Computed values

Task: estimate the r²SCAN+U result for CoFeF6 (P-1).
Answer: me* at 20° from the (010) plane normal 11 mₑ and effective mass mn* for electrons 20° away from the a axis 26 mₑ

In the lab, Y3Au3Sb4 (I-43d) shows a density of 9.35 g/cm³ (directly measured density).
Q: What does r2SCAN give for Y3Au3Sb4 (I-43d)?
A: The shear modulus G is 42.5 GPa, the Young's modulus is 109 GPa, the Poisson coefficient is 0.29, the mass density is 9.18 g cm⁻³, the inverse volume compressibility is 86.2 GPa and the universal elastic anisotropy index is 0.01.

Q: What does r²SCAN+rVV10 give for (NH4)2TiF6 (P-3m1)?
A: The Ti quadrupolar coupling constant CQ (absolute value) is 4.00 MHz, the highest-frequency Ti NQR line is 0.856 MHz, the Vzz(F) is 4.40 ×10²¹ V/m² and the EFG asymmetry parameter η at the F site is 0.08.

Q: What does r2SCAN give for Y2RhPd (P4/mmm)?
A: The width of the hyperbolic frequency range is 0.00 eV and the mean imaginary part of the interband dielectric function from 800 to 2500 nm is 22.

Task: estimate the r2SCAN result for Ti2TaZn3 (P4/mmm).
Answer: maximum ρλ over the transport axes 28.7 ×10⁻¹⁶ Ω m²

Task: estimate the r2SCAN result for Ca2AuSn (Fm-3m).
Answer: C_abs/V of a small sphere in water (400–700 nm) 28 μm²/μm³ and C_abs/V of a small sphere in water (700–1350 nm) 7.6 μm²/μm³

Task: estimate the r²SCAN+U result for RbUTiO5 (C2/c).
Answer: cell volume per atom 17.1 Å³ per atom

Task: estimate the r²SCAN+rVV10 result for K3Tl4InI8 (R-3m).
Answer: energy above the convex hull 22 meV per atom, crystal binding energy relative to isolated atoms 2.69 eV/atom, mass density 5.06 g cm⁻³ and formation enthalpy with spin-orbit coupling -0.990 eV/atom

Task: estimate the r2SCAN result for Cr3Ge deposited on H-terminated diamond (110).
Answer: interfacial energy 0.74 J m⁻²

Q: What does r2SCAN give for La2PdAgZn4 (Amm2)?
A: The lanthanum 5d density of states at the Fermi energy per eV per lanthanum atom is 0.87, the lanthanum 4f density of states at the Fermi energy per eV per lanthanum atom is 0.12, the palladium 4d density of states at the Fermi energy per eV per palladium atom is 0.12, the silver 4d density of states at the Fermi energy per eV per silver atom is 0.035 and the zinc 3d density of states at the Fermi energy per eV per zinc atom is 0.008.

Q: What does r2SCAN give for SrHgO2 (R-3m)?
A: The max. EO coefficient rij is 0.00 pm/V, the largest EO figure of merit n³r is 0.00 pm/V and the largest electro-optic n³r normalised to the permittivity along the field is 0.00 pm/V.

Q: What does r²SCAN+rVV10 give for Mg3MnSe4 (P-43m)?
A: The incompressibility is 52 GPa.

Q: What does r2SCAN give for Ag3SiF8 (C222)?
A: The Ag 4d orbital occupancy per atom is 9.7, the occupied Ag 4d band center relative to the Fermi level is -1.85 eV, the Si 3p orbital occupancy per atom is 0.6, the occupied Si 3p band center relative to the Fermi level is -6.77 eV, the F 2p orbital occupancy per atom is 5.6 and the occupied F 2p band center relative to the Fermi level is -4.56 eV.

Q: What does HSE06 give for a TeO2(-111) slab (P-1) (top layer O, then O and TeO2, from the bulk band edges)?
A: The conduction band minimum below the vacuum level is 2.68 eV.

Q: What does PBEsol give for Cs3RhF6 (Fm-3m)?
A: The ΔHf is -2.33 eV/atom.

Task: estimate the r2SCAN result for La2RhIrB2N2 (P-4m2).
Answer: Drude plasma frequency in the a direction 3.7 eV and plasma frequency ωp along c 3.5 eV

Task: estimate the PET-MAD-S 1.6 (machine-learned potential) result for CuPS3 (P-1).
Answer: polycrystalline transverse sound velocity 1.986 km s⁻¹ and θD from the mean sound velocity 234.2 K

Q: What does r²SCAN shifted to the HSE06 gap give for AlSiP (P3m1)?
A: The calculated blueshift of the absorption onset from the bandgap is 1.05 eV, the direct absorption edge (α = 10 μm⁻¹) is 3.21 eV, the direct contribution to the absorption coefficient at 589 nm is 0.00 per μm and the ideal solar cell efficiency for a 0.5 μm thick absorber with direct absorption only is 4.8 %.

Task: estimate the r2SCAN result for Ca4MgAu (C2/c).
Answer: absorptive part of the interband relative permittivity at 0.5 eV 95, absorptive part of the interband relative permittivity at 0.75 eV 50, absorptive part of the interband relative permittivity at 1 eV 27, absorptive part of the interband relative permittivity at 1.25 eV 14, absorptive part of the interband relative permittivity at 1.5 eV 9.6 and absorptive part of the interband relative permittivity at 2 eV 5.3

Q: What does LDA give for an atomically thin sheet of Ca2MnI6?
A: The conduction band minimum below the vacuum level is 4.24 eV.

Q: What does r2SCAN give for NpPt5Si (P4/mmm)?
A: The EFG asymmetry parameter η at the Si site is 0.00.

Q: What does r2SCAN give for Ce5Ru3Al2 (R3)?
A: The ΔHf is -0.50 eV/atom.

Task: estimate the r²SCAN+rVV10, with faces that a learned potential relaxed and DFT didn't result for BaLa12 (P-3).
Answer: E_f (5 nm NP, from slabs relaxed by MLIP, not DFT) 0.215 eV/atom

Q: What does r2SCAN give for K2Cd2Ge2O7 (P-31m)?
A: The energy separation between the two highest valence bands is 0.12 eV.